First-principles data

Formula  Space group  Method  Result
Co1 Fe3 Ni2  Cmmm  DFT (r2SCAN)  Fe 3d partial density of states at the Fermi level per eV per Fe atom 0.73; Co 3d partial density of states at the Fermi level per eV per Co atom 0.33; Ni 3d partial density of states at the Fermi level per eV per Ni atom 0.53
Ag1 Au1 Ba3  P-1  DFT (r2SCAN)  Ba 5d partial density of states at the Fermi level per eV per Ba atom 1.07; Ag 4d partial density of states at the Fermi level per eV per Ag atom 0.027; Au 5d partial density of states at the Fermi level per eV per Au atom 0.037
Au1 Cr4 V5  P4/mmm  DFT (r2SCAN)  V 3d partial density of states at the Fermi level per eV per V atom 0.97; Cr 3d partial density of states at the Fermi level per eV per Cr atom 0.47; Au 5d partial density of states at the Fermi level per eV per Au atom 0.12
Sc3Zr3IrTe2  P-62m  DFT (r2SCAN)  Sc 3d partial density of states at the Fermi level per eV per Sc atom 1.21; Zr 4d partial density of states at the Fermi level per eV per Zr atom 1.00; Ir 5d partial density of states at the Fermi level per eV per Ir atom 0.53; Te 5s partial density of states at the Fermi level per eV per Te atom 0.011; Te 5p partial density of states at the Fermi level per eV per Te atom 0.051
Ni1 Zn3 Zr4  P4/mmm  DFT (r2SCAN)  Zr 4d partial density of states at the Fermi level per eV per Zr atom 0.60; Ni 3d partial density of states at the Fermi level per eV per Ni atom 0.60; Zn 3d partial density of states at the Fermi level per eV per Zn atom 0.006
Pd4 Se1  P-421c  DFT (r2SCAN)  Pd 4d partial density of states at the Fermi level per eV per Pd atom 0.40; Se 4p partial density of states at the Fermi level per eV per Se atom 0.36
Au6 Mn2 Pt1  C2/m  DFT (r2SCAN)  Mn 3d partial density of states at the Fermi level per eV per Mn atom 0.23; Pt 5d partial density of states at the Fermi level per eV per Pt atom 0.27; Au 5d partial density of states at the Fermi level per eV per Au atom 0.073
Mg3 Rh2 Y3 Zn1  P-62m  DFT (r2SCAN)  Y 4d partial density of states at the Fermi level per eV per Y atom 0.97; Rh 4d partial density of states at the Fermi level per eV per Rh atom 0.29; Zn 3d partial density of states at the Fermi level per eV per Zn atom 0.009